{"formula": "Sc2Ti3Ge4 (scandium titanium germanide)", "sg": "P2_1/c", "xc": "r2SCAN", "field gradient Vzz (Sc) [×10²¹ V/m²]": -0.94, "field gradient's asymmetry (Sc)": 0.78, "quadrupole coupling size (Sc) [MHz]": 5.02, "highest NQR line (Sc) [MHz]": 1.01}
{"formula": "Tb2Co3Si5 (terbium cobalt silicide)", "sg": "C2/c", "xc": "r2SCAN", "largest spin moment within a sphere without 4f moments [μB]": 0.65}
{"formula": "amorphous copper-tantalum-nitrogen (32 at.% Cu, 28 at.% Ta and 40 at.% N)", "xc": "r2SCAN", "remark": "a learned potential made the glass", "density [g/cm³]": 9.819, "mean coordination": 7.560, "mean bond length [Å]": 2.458, "formation energy [eV/atom]": -0.519}
{"formula": "Bi10O12(SeO4)3", "sg": "C2", "case": "holes", "xc": "r2SCAN + SOC", "remark": "The holes are so heavy that they may hop rather than move in bands, which the calculation assumes", "highest power factor over relaxation time (300 K) [×10¹⁰ W/(m K² s)]": 5.9, "highest power factor over relaxation time (600 K) [×10¹⁰ W/(m K² s)]": 7.1, "highest power factor over relaxation time (900 K) [×10¹⁰ W/(m K² s)]": 7.8}
{"formula": "C14H24Ag2F4O4S4", "sg": "P-1", "case": "electrons", "xc": "r2SCAN + SOC", "remark": "The electrons are so heavy that they may hop rather than move in bands, which the calculation assumes", "highest power factor over relaxation time (300 K) [×10¹⁰ W/(m K² s)]": 3.5, "highest power factor over relaxation time (600 K) [×10¹⁰ W/(m K² s)]": 2.6, "highest power factor over relaxation time (900 K) [×10¹⁰ W/(m K² s)]": 2.1}
{"formula": "Hf2InC MAX phase", "sg": "P63/mmc", "xc": "r2SCAN", "colour CIELAB (L*)": 75, "colour CIELAB (a*)": 0.00, "colour CIELAB (b*)": 0.00, "colour CIELAB (C*)": 1}
{"formula": "BaAl2SiS6", "sg": "P1", "xc": "r2SCAN", "mean on site force constant (Ba) [N/m]": 30, "mean on site force constant (Al) [N/m]": 216, "mean on site force constant (Si) [N/m]": 318, "mean on site force constant (S) [N/m]": 158}
{"formula": "CaAu2SnS4", "sg": "I222", "case": "holes", "xc": "HSE06 + SOC", "Seebeck coefficient at 300 K (doping 1e+18 per cm³) [μV/K]": 446, "Seebeck coefficient at 300 K (doping 1e+19 per cm³) [μV/K]": 252, "Seebeck coefficient at 300 K (doping 1e+20 per cm³) [μV/K]": 89, "Seebeck coefficient at 300 K (doping 1e+21 per cm³) [μV/K]": 23}
{"formula": "La2MgGeO6", "sg": "R-3", "case": "Er on La's site, in the growth that favours it most", "xc": "r2SCAN with HSE06 band edges", "formation energy with Fermi level in mid gap [eV]": 0.69}
{"formula": "Mg2AgIn intermetallic", "sg": "Pmm2", "xc": "r2SCAN", "wavelength (dip in reflectance) [nm]": 440, "reflectance (dip in reflectance) [%]": 76}
{"formula": "CoPt3", "sg": "Pmmm", "xc": "r2SCAN", "mean Bader basin volume (Co) [Å³]": 10.1, "mean Bader basin volume (Pt) [Å³]": 15.9}
{"formula": "CoV5(PO4)6", "sg": "P1", "xc": "r2SCAN+U", "energy above hull [meV/atom]": 63, "density [g/cm³]": 3.43}